{"compound": "YMg2AgAu4", "space_group": "R-3m, no. 166", "method": "r2SCAN meta-GGA", "electronic density of states at the Fermi level N(E_F) [per eV per atom]": 0.37}
{"compound": "BiAsSe3", "space_group": "R3m, no. 160", "system": "electron carriers", "method": "r²SCAN + spin-orbit coupling", "remark": "The undoped crystal's own electrons and holes change the coefficient by 10 μV/K or more up to 10¹⁸ per cm³ at 600 K and up to 10¹⁹ at 900 K, and the second set's often at heavier doping and lower temperature too. Those values hang on the gap, and on giving electrons and holes the same relaxation time. r2SCAN usually makes a gap too narrow. HSE06 gives these bands a gap of 0.46 eV", "(PF/τ)_max (600 K) [×10¹⁰ W/(m K² s)]": 18, "(PF/τ)_max (900 K) [×10¹⁰ W/(m K² s)]": 40}
{"compound": "Cs2Mg(SO4)2·6H2O", "space_group": "P21/c", "measured": "density 2.67 g/cm³ (monoclinic Tutton's salt, single crystal)", "method": "r2SCAN meta-GGA", "hull distance [meV per atom]": 0.0, "cohesive energy per atom [eV/atom]": 3.98, "crystallographic density D_x [g/cc]": 2.70}
{"compound": "BaGa2O(BO3)2", "space_group": "R32, no. 155", "method": "r2SCAN meta-GGA", "electron effective mass in the ab plane [m₀]": 0.57, "electron effective mass along c [m₀]": 0.58}
{"compound": "Ac3Si2S8I", "space_group": "C2/c", "system": "Si vacancy, in the growth that favours it most", "method": "r²SCAN+rVV10 with HSE06 band edges", "remark": "further charges may be stable", "formation energy (E_F = E_g/2) [eV]": 2.35}
{"compound": "Ni7Pd3", "space_group": "C2/m, no. 12", "method": "r2SCAN meta-GGA", "shear modulus [GPa]": 80}
{"compound": "NH4Y(C2O4)(SO4)·H2O", "space_group": "P21/c", "method": "r²SCAN+rVV10", "principal component of the electric field gradient at the sulfur site [×10²¹ V/m²]": -1.15, "quadrupole asymmetry parameter for sulfur": 0.94, "abs(C_Q) for S [MHz]": 1.93, "highest S NQR frequency [MHz]": 1.10}
{"compound": "NiWO4", "space_group": "P21/c, no. 14", "method": "r²SCAN+U", "ratio of bulk modulus to shear modulus": 1.99, "longitudinal wave velocity [km/s]": 6.39, "transverse sound velocity [km/s]": 3.50, "average speed of sound [km/s]": 3.91, "Debye temp. [K]": 524, "minimal lattice thermal conductivity (k_min) [W/m·K]": 1.5}
{"compound": "Zr4TaFe5", "space_group": "P4/mmm, no. 123", "method": "r2SCAN meta-GGA", "ρλ along the worst axis [×10⁻¹⁶ Ω m²]": 26.3}
{"compound": "ScTaNbO6", "space_group": "P42nm, no. 102", "method": "r²SCAN and HSE06", "highest polar longitudinal optical phonon frequency [cm^-1]": 825}
{"compound": "amorphous Al0.9B0.1O1.5/GaN insulator-semiconductor interface", "method": "r²SCAN with hybrid band edges", "remark": "a learned potential made the glass; this method failed a lab check: barrier for electrons", "electron barrier from GaN into Al0.9B0.1O1.5 [eV]": 2.65}
{"compound": "Li2PuPN", "space_group": "I4/mcm, no. 140", "method": "r²SCAN shifted to the HSE06 gap", "long-wavelength limit of the optical refractive index n_∞": 3.61, "high-frequency dielectric constant ε_∞": 13.0, "real refractive index (589 nm)": 3.24, "birefringence in the long-wavelength limit": 0.643, "birefringence value (Δn) at λ = 589 nm": 0.455, "energy at which direct absorption first reaches 1 per micrometre [eV]": 0.78}